Computed values

a-Ge0.26Sb0.17Se0.57
functional: r2SCAN+rVV10
remark: a learned potential made the glass
mass density ρ_m: 4.81 g cm⁻³

TaNb2O3 (space group P4/mmm)
functional: r2SCAN meta-GGA
crystallographic density D_x: 9.20 g cm⁻³
energy relative to the most stable decomposition products: 5 meV/atom
cohesive energy E_c: 7.09 eV per atom
DOS at the Fermi level: 0.32 per eV per atom